Calculated properties

CB electrons in orthorhombic chromium trioxide [Ama2] was studied in HSE06 + SOC (remark: The electrons are so heavy that they may hop rather than move in bands, which the calculation assumes), where its thermoelectric power at 300 K and a carrier density of 1e+18 cm⁻³ equals -791 uV/K, its thermoelectric power at 300 K and a carrier density of 1e+19 cm⁻³ equals -593 uV/K, its thermoelectric power at 300 K and a carrier density of 1e+20 cm⁻³ equals -394 uV/K and its thermoelectric power at 300 K and a carrier density of 1e+21 cm⁻³ equals -198 uV/K.
Holes in monoclinic GeO6Se2 [P2_1/c] was studied in r²SCAN + SOC (remark: The holes are so heavy that they may hop rather than move in bands, which the calculation assumes), where its thermoelectric power at 300 K and a carrier density of 1e+18 cm⁻³ equals 757 uV/K, its thermoelectric power at 300 K and a carrier density of 1e+19 cm⁻³ equals 559 uV/K, its thermoelectric power at 300 K and a carrier density of 1e+20 cm⁻³ equals 362 uV/K and its thermoelectric power at 300 K and a carrier density of 1e+21 cm⁻³ equals 175 uV/K.